Computed values

TaNbP4 (P1) / PBEsol / bulk modulus: 171 GPa
monoclinic Nb$_{5}$Ti (#12) / r2SCAN / bulk modulus: 163 GPa
hexagonal In$_{2}$SeS (#187) / r2SCAN+rVV10 / bulk modulus: 30 GPa
orthorhombic AlCoRuW (#47) / PET-OMat-S (machine-learned potential) / bulk modulus: 230 GPa
orthorhombic RhNi$_{6}$Cr (#69) / r2SCAN / bulk modulus: 199 GPa
InGa3Te4 (I422) / PBEsol / bulk modulus: 30 GPa
TiCo2P2 (I4/mmm) / MACE-MPA-0 (machine-learned potential) / bulk modulus: 207 GPa
hexagonal In$_{3}$AsO$_{4}$ (#173) / HSE06 / bulk modulus: 12 GPa
SbP4O12 (P-1) / r2SCAN / bulk modulus: 34 GPa
orthorhombic AuBa$_{2}$S$_{3}$ (#71) / r2SCAN+rVV10 / bulk modulus: 51 GPa
rhombohedral hafnium disulfide (HfS$_{2}$) (#166) / r2SCAN+rVV10 / bulk modulus: 38 GPa; vs measured: HfS2 (P-3m1): bulk modulus = 31.9 GPa
tetragonal Ga$_{2}$MgSiN$_{4}$ (#121) / r2SCAN / bulk modulus: 194 GPa